Computed values

Formula; Symmetry; Method; Result; experimental value
Hg7Ga11Ge7P25; P1; HSE; calculated smallest direct gap 1.28 eV; -
FeCH3PO3·H2O; Pc; HSE; calculated smallest direct gap 4.08 eV; -
LuScW2N6; Pc; HSE; "calculated smallest direct gap 2.16 eV; calculated band gap with SOC 2.13 eV"; -
GaBF4; Pbcn; r2SCAN+rVV10; calculated smallest direct gap 5.31 eV; -
RbNa2P; Fm-3m; HSE; calculated smallest direct gap 1.60 eV; -
Ba2CrOsO6; Fm-3m; r2SCAN+U; calculated smallest direct gap 1.94 eV; -
RbAlF4; P4/mbm; HSE; calculated smallest direct gap 9.66 eV; -
As2Se2S; Cc; HSE06+D3; "calculated smallest direct gap 1.77 eV; mass per unit volume 4.74 g/cm^3; formation energy ΔEcp relative to the most competing phases 52 meV atom⁻¹"; -
CuI; P3m1; HSE06+D3; "calculated smallest direct gap 2.97 eV; mass per unit volume 6.24 g/cm^3; formation energy ΔEcp relative to the most competing phases 5 meV atom⁻¹"; "CuI (marshite, γ, sphalerite type, F-43m): density 5.68 g/cm³; CuI (γ, F-43m): band gap 3.1 eV (direct)"
Bi3Ga2Te3Br9; Cm; r2SCAN+D4; calculated smallest direct gap 1.82 eV; -
cubic double perovskite Ba2YBiO6; -; GGA-PBE; calculated smallest direct gap 2.02 eV; -
Li4Sr3V2N6; C2/m; HSE; calculated smallest direct gap 0.93 eV; -
calcium bromide (CaBr2); R-3m; HSE; calculated smallest direct gap 5.84 eV; -
CaYbHf2O6; Pmn21; r2SCANh; "calculated smallest direct gap 1.60 eV; calculated band gap with SOC 1.11 eV; mass per unit volume 8.72 g/cm^3; formation energy ΔEcp relative to the most competing phases 0 meV atom⁻¹"; -
BaCaAl4O8; Imm2; HSE; "calculated smallest direct gap 6.67 eV; mass per unit volume 3.72 g/cm^3; formation energy ΔEcp relative to the most competing phases -9 meV atom⁻¹"; -
CsHgIrF6; Imma; HSE; calculated smallest direct gap 2.44 eV; -
NO2Br; Pmmn; HSE; calculated smallest direct gap 3.73 eV; -
antiperovskite trisodium oxybromide; -; r2SCAN+rVV10; calculated smallest direct gap 2.61 eV; -
Tl2SnTeBr2; P3m1; r²SCAN; calculated smallest direct gap 1.16 eV; -
Li4MgP2; R3m; HSE; "calculated smallest direct gap 2.66 eV; mass per unit volume 1.80 g/cm^3; formation energy ΔEcp relative to the most competing phases 18 meV atom⁻¹"; -
Li3LuF6; R3; HSE; calculated smallest direct gap 9.82 eV; -
WSe3Br6; P-3; HSE; calculated smallest direct gap 0.66 eV; -
UWO6; R-3; HSE; calculated smallest direct gap 3.30 eV; -
TlLuO2; P63/mmc; GGA-PBE; calculated smallest direct gap 1.42 eV; -